Computed values

Calculations on orthorhombic Hg2ZnS3 (#36) (temperature: 300, bands: hse06, carriers: electrons, doping: 18) with strained cells' levels (r2SCAN, without spin-orbit coupling) yield a CBM deformation potential E_def of 5.0 eV.

Calculations on orthorhombic BaLaGa3O7 (#35) with strained cells' levels (r2SCAN, without spin-orbit coupling) yield a CBM deformation potential E_def of 2.4 eV.

Calculations on O1-NiO2 with strained cells' levels (r2SCAN, without spin-orbit coupling) yield a CBM deformation potential E_def of 2.4 eV.

With strained cells' levels (r2SCAN, without spin-orbit coupling), we obtain for quaternary Heusler TiFeCoAl (temperature: 300, bands: hse06, carriers: electrons, doping: 19) a CBM deformation potential E_def of 1.5 eV.